Computed values

r2SCAN+U predicts that Pb2NiWO6 (R3) has a magnetic moment per formula unit of 0.00 μB.
r2SCAN+U gives NaMnAsO₄ (Pc) a total magnetic moment of 0.00 μB per formula unit.
r2SCAN meta-GGA predicts that Ba₃NiO₅ (barium nickel oxide) (I4/mcm) has a total magnetic moment of 4.00 μB/formula unit.
r2SCAN meta-GGA predicts that ThSn₂GeO₈ (I4̄2m) has a total spin moment per formula unit of 0.00 μB.
vdW-DF-cx predicts that Mg2V3O8 (P63mc) has a total magnetic moment of 3.00 μB/formula unit.
r2SCAN+rVV10 predicts that MgPdO3 (P-31c) has a total magnetic moment of 0.00 μB per formula unit.
DFT (PBEsol) predicts that Ta₃W₅Mo₄ intermetallic (C2/m) has a total spin moment per formula unit of 0.00 μB.
DFT (PBEsol) predicts that Pt₆Ni₅Si (platinum nickel silicide) (Cmmm) (remark: another spin order may be lower) has a net magnetic moment of 3.85 μB per formula unit.
r2SCAN meta-GGA gives MnFe₂Co₃Si₆ (manganese iron cobalt silicide) (C2/m) (remark: doubtful; another spin order may be lower) a total spin moment of 2.35 μB per formula unit.
DFT (PBE) gives Ti₂CH (R3̄m) a net magnetic moment of 0.00 μB/formula unit.
r2SCAN meta-GGA gives Sr₅Hg₇Ti₁₂O₃₆ (strontium mercury titanium oxide) (Imm2) a net magnetic moment of 0.00 μB per formula unit.
r2SCAN+rVV10 predicts that Li2HgSnTe4 (I-42m) has a magnetic moment per formula unit of 0.00 μB.
r2SCAN+U+rVV10 predicts that TlAgMnBr₅ (thallium silver manganese bromide) (C2/c) has a net moment of 4.0 μB per formula unit.
r2SCAN meta-GGA predicts that quaternary Heusler VFeCoAl (F4̄3m) (remark: other calculations of this phase find no net moment) has a net moment of 0.99 μB/formula unit.
r2SCAN meta-GGA gives BaSnH (barium tin hydride) (Cmcm) a total magnetic moment per formula unit of 0.00 μB.
r2SCAN meta-GGA predicts that TbHg₆Tl intermetallic (Fm3̄m) (remark: 4f moments left out) has a net moment of 0.00 μB/formula unit.